DFT results

SrAl₂Sb₂O₇ (R32, no. 155), at 300 K
functional: DFT (r2SCAN)
lattice thermal conductivity κL in the a direction: 4.4 W/(m·K)
κph ∥ b: 4.4 W/(m·K)
lattice thermal conductivity along the c axis: 3.0 W/(m·K)

AlCr₃VS₈ (R3m, no. 160), at 300 K
functional: DFT (r2SCAN)
lattice thermal conductivity κL in the a direction: 8.5 W/(m·K)
κph ∥ b: 8.5 W/(m·K)
lattice thermal conductivity along the c axis: 7.4 W/(m·K)

NiMnTi₂O₆ (R3, no. 146), at 300 K
functional: r²SCAN+U
phonon thermal conductivity: 9.0 W/(m·K)
isotope-pure lattice thermal conductivity (LTC): 9.0 W/(m·K)
lattice thermal conductivity including grain-boundary scattering (100 nm grains): 5.4 W/(m·K)
thermal diffusivity due to phonons: 3.0 mm²/s
constant-volume volumetric heat capacity ρc_v: 3.00 MJ/(m³ K)
heat-capacity-weighted anharmonic linewidth-to-frequency ratio in percent: 2.3

Ga₂TeSe₂ (I4₁md, no. 109), at 600 K
functional: r²SCAN+rVV10
phonon thermal conductivity: 1.5 W/(m·K)
isotope-pure lattice thermal conductivity (LTC): 1.5 W/(m·K)
lattice thermal conductivity including grain-boundary scattering (100 nm grains): 0.91 W/(m·K)
thermal diffusivity due to phonons: 1.0 mm²/s
constant-volume volumetric heat capacity ρc_v: 1.44 MJ/(m³ K)
heat-capacity-weighted anharmonic linewidth-to-frequency ratio in percent: 2.8

SrCaCoF₇ (Pnma, no. 62), at 300 K
functional: r²SCAN+U
lattice thermal conductivity κL in the a direction: 1.1 W/(m·K)
κph ∥ b: 1.1 W/(m·K)
lattice thermal conductivity along the c axis: 1.3 W/(m·K)

CsPt(SO₄)₂ (P1̄, no. 2), at 300 K
functional: DFT (r2SCAN)
κph ∥ b: 0.61 W/(m·K)
lattice thermal conductivity along the c axis: 0.95 W/(m·K)

BaMn₂FeSi₂O₉ (C2, no. 5), at 300 K
functional: r²SCAN+U
lattice thermal conductivity κL in the a direction: 0.97 W/(m·K)
κph ∥ b: 1.5 W/(m·K)
lattice thermal conductivity along the c axis: 1.9 W/(m·K)

Cu2CrSe4 (I-42m), at 300 K
functional: r²SCAN+rVV10
lattice thermal conductivity κL in the a direction: 6.2 W/(m·K)
κph ∥ b: 6.2 W/(m·K)
lattice thermal conductivity along the c axis: 1.4 W/(m·K)

Ca4SbNTe (Cmcm), at 300 K
functional: r²SCAN+rVV10
phonon thermal conductivity: 4.1 W/(m·K)
isotope-pure lattice thermal conductivity (LTC): 4.1 W/(m·K)
lattice thermal conductivity including grain-boundary scattering (100 nm grains): 2.6 W/(m·K)
thermal diffusivity due to phonons: 2.8 mm²/s
constant-volume volumetric heat capacity ρc_v: 1.48 MJ/(m³ K)
heat-capacity-weighted anharmonic linewidth-to-frequency ratio in percent: 1.9

Ba₃SeS₂ (P3̄m1, no. 164), at 300 K
functional: r²SCAN+rVV10
lattice thermal conductivity κL in the a direction: 4.7 W/(m·K)
κph ∥ b: 4.7 W/(m·K)
lattice thermal conductivity along the c axis: 5.2 W/(m·K)

Ga7BN8 (Cm), at 300 K
functional: DFT (r2SCAN)
phonon thermal conductivity: 49 W/(m·K)
isotope-pure lattice thermal conductivity (LTC): 52 W/(m·K)
lattice thermal conductivity including grain-boundary scattering (100 nm grains): 18 W/(m·K)
thermal diffusivity due to phonons: 19 mm²/s
constant-volume volumetric heat capacity ρc_v: 2.64 MJ/(m³ K)
heat-capacity-weighted anharmonic linewidth-to-frequency ratio in percent: 0.52

Al3O4F (Cc), at 300 K
functional: DFT (r2SCAN)
lattice thermal conductivity κL in the a direction: 11 W/(m·K)
κph ∥ b: 13 W/(m·K)
lattice thermal conductivity along the c axis: 14 W/(m·K)